First-principles data

rVV10 run on C6H8Cl2N2Pt (space group P2/c, monoclinic) finished: unit cell volume (Z = 2) = 430.9 Å³
DFT (r2SCAN) run on AgGdSe2 (space group I41md) finished: unit cell volume (Z = 4) = 403.2 Å³, volume per atom = 25.20 Å³
hybrid DFT (HSE06) run on In2AlN2Sb (space group P-3m1) finished: unit cell volume = 92.61 Å³, number of formula units Z = 1
optB86b-vdW run on Ag2KPS4 (space group I-42m, tetragonal) finished: unit cell volume = 355.8 Å³, number of formula units Z = 2, volume per atom = 22.24 Å³
DFT (r2SCAN) run on PbCs2Si (space group I-4c2, tetragonal) finished: unit cell volume = 2801 Å³, number of atoms in the cell = 64
HISS run on In2Rh4VNb3 (space group Amm2, orthorhombic) finished: unit cell volume = 322.6 Å³, number of atoms in the cell = 20
DFT-PBEsol run on LuB6 (space group Pm-3m) finished: unit cell volume = 66.78 Å³, number of formula units Z = 1
WC run on Bi2O2Se (space group I4/mmm, tetragonal) finished: unit cell volume (Z = 2) = 187.9 Å³
r2SCAN+SOC run on Ta3V3N4 (space group P4mm) finished: unit cell volume = 108.8 Å³, number of formula units Z = 1
r2SCAN+D3(BJ) run on OF2 (space group Pnma) (remark: doubtful: the pseudopotential, basis or grid may have caused an error) finished: unit cell volume (Z = 4) = 156.9 Å³
DFT-PBEsol run on CsS3I (space group R3m) (remark: doubtful) finished: unit cell volume (hexagonal axes, 15 atoms) = 545.4 Å³
rev-vdW-DF2 run on IrAl2 (space group Fm-3m) finished: unit cell volume (12 atoms) = 202.3 Å³
DFT-PBE run on YIrP (space group P-6m2) finished: unit cell volume = 57.03 Å³, number of formula units Z = 1
DFT (r2SCAN) run on CoHf2As2 (space group P63/mmc, hexagonal) finished: unit cell volume (Z = 2) = 169.1 Å³
WC run on LaPdZnGe2 (space group I-4m2) finished: unit cell volume (Z = 2) = 188.7 Å³, volume per atom = 18.87 Å³
r2SCAN+rVV10 run on Al2AmCl8 (space group P2/c) finished: unit cell volume (22 atoms) = 590.0 Å³
mBEEF run on ordered Ge0.5Si2.5C (space group Amm2, orthorhombic) finished: unit cell volume = 239.5 Å³, number of atoms in the cell = 16
EAM (force field) run on NiTi2 (space group I4/mmm, tetragonal) finished: unit cell volume = 92.16 Å³, number of formula units Z = 2
DFT-PBEsol run on GaAgSe2 (space group P3m1, trigonal) finished: unit cell volume = 85.29 Å³, number of atoms in the cell = 4
AM05 run on AlRu3 (space group Pm-3n, cubic) finished: unit cell volume (8 atoms) = 109.3 Å³
DFT-PBEsol run on Zr2PdGa (space group P4/mmm) finished: unit cell volume (Z = 1) = 71.30 Å³
r2SCAN+rVV10 run on YKGeS4 (space group P21, monoclinic) finished: unit cell volume (Z = 2) = 347.8 Å³
vdW-DF3-opt2 run on D024 Pd3Hf (space group P63/mmc, hexagonal) finished: unit cell volume (16 atoms) = 251.8 Å³
DFT (LDA) run on BeCd3Se4 (space group P-43m) finished: unit cell volume = 191.4 Å³, number of formula units Z = 1
DFT-PBEsol run on AgBiF4 (space group Cmmm) finished: unit cell volume = 216.6 Å³, number of formula units Z = 2, volume per atom = 18.05 Å³
r2SCAN+rVV10 run on CuRb3Cl5 (space group P-1, triclinic) finished: unit cell volume = 493.4 Å³, number of formula units Z = 2, volume per atom = 27.41 Å³
DFT (r2SCAN) run on BiSnAg (space group P-43m, cubic) finished: unit cell volume = 328.5 Å³, number of formula units Z = 4, volume per atom = 27.37 Å³
DFT (r2SCAN) run on AlAuYLi (space group F-43m, cubic) finished: unit cell volume = 295.1 Å³, number of atoms in the cell = 16, volume per atom = 18.45 Å³
r2SCAN+U+rVV10 run on K2CrI4 (space group I4/mmm) finished: unit cell volume (Z = 2) = 555.2 Å³, volume per atom = 39.66 Å³
WC run on PbGe7 (space group I-42m, tetragonal) finished: unit cell volume (16 atoms) = 397.8 Å³
DFT-PBE run on GaAlScN3 (space group P3m1, trigonal) finished: unit cell volume = 59.99 Å³, number of formula units Z = 1
rev-vdW-DF2 run on Ga2TeSe (space group R3m) finished: unit cell volume (hexagonal axes, 12 atoms) = 333.3 Å³